First-principles data

crystal  space group  case  method  result
Fe0.5Ni0.5Al  #221  chemically disordered alloy  DFT (r2SCAN)  site-averaged size of the atomic-sphere spin moment on iron 1.91 μB
Co0.75Ni0.25Ta2O6  #136  chemically disordered alloy  r2SCAN+U  site-averaged size of the atomic-sphere spin moment on cobalt 2.62 μB; site-averaged size of the atomic-sphere spin moment on nickel 1.72 μB
Gd0.75Y0.25NbO4  C2/c  random alloy  DFT (r2SCAN)  site-averaged size of the atomic-sphere spin moment on gadolinium 6.88 μB